Computed values

| crystal | space group | system | functional | result |
|---|---|---|---|---|
| SrPd2ZnAl | I-4m2 | (100) surface, 4.2 Å film | DFT (r2SCAN) | nearest-neighbor distance averaged over all atoms 2.590 Å; film thickness (nucleus to nucleus) 2.138 Å; smallest interatomic separation 2.414 Å |
| ε-titanium monoxide | - | +4.5% (0001) biaxial strain, out-of-plane dimension fixed | DFT (r2SCAN) | nearest-neighbor distance averaged over all atoms 2.067 Å; minimum first-shell coordination distance d_min of Ti 2.023 Å; d_max from Ti to its first coordination shell 2.155 Å |
| RhCuAl2 | Pmmm, #47 | fixed AgCuAl2 cell | DFT-PBEsol | nearest-neighbor distance averaged over all atoms 2.660 Å; average distance from the Rh site to its 12 nearest neighbors 2.690 Å |
| Cu2CdIn2Se5 | Cm, #8 | +1.6% (001) biaxial strain, out-of-plane dimension fixed | DFT (r2SCAN) | nearest-neighbor distance averaged over all atoms 2.504 Å; minimum first-shell coordination distance d_min of In 2.610 Å; d_max from In to its first coordination shell 2.673 Å |
| copper germanium selenide | Imm2, #44 | fixed Cu2GeS3 cell | DFT-PBEsol | nearest-neighbor distance averaged over all atoms 2.246 Å; average distance from the Se site to its 4 nearest neighbors 2.272 Å |
| MgSiN2 | R-3m | on the lattice of MgCN2 | hybrid DFT (HSE06) | nearest-neighbor distance averaged over all atoms 1.665 Å; average distance from the Si site to its 2 nearest neighbors 1.533 Å |
| ordered AlAs0.4Sb0.6 | R3m, #160 | fixed Ga5As2Sb3 cell | DFT (r2SCAN) | nearest-neighbor distance averaged over all atoms 2.535 Å; average distance from the Al site to its 4 nearest neighbors 2.581 Å |
| 2H-tungsten diselenide | - | [11-20]–[0001] shear strain: +3.6% | r²SCAN+D3(BJ) | nearest-neighbor distance averaged over all atoms 2.528 Å; minimum first-shell coordination distance d_min of W 2.528 Å; d_max from W to its first coordination shell 2.532 Å |
| Sr2Sb (100) surface | I4/mmm, #139 | t_film = 4.9 Å | DFT (r2SCAN) | nearest-neighbor distance averaged over all atoms 3.295 Å; film thickness (nucleus to nucleus) 4.548 Å; smallest interatomic separation 3.242 Å |
| SrAuBi (11-20) surface | P63mc, #186 | t_film = 7.2 Å | DFT-PBEsol | nearest-neighbor distance averaged over all atoms 2.984 Å; film thickness (nucleus to nucleus) 5.335 Å; smallest interatomic separation 2.867 Å |
| HfBiTe | R-3m, #166 | sheet, layer count 3 | r²SCAN+D3(BJ) | nearest-neighbor distance averaged over all atoms 2.905 Å; thickness excluding van der Waals radii 18.73 Å; average layer spacing d_avg 7.361 Å |
| W4SnS10 | Cm, #8 | sheet, layer count 2 | r²SCAN+D3(BJ) | nearest-neighbor distance averaged over all atoms 2.416 Å; thickness excluding van der Waals radii 9.294 Å; average layer spacing d_avg 6.142 Å |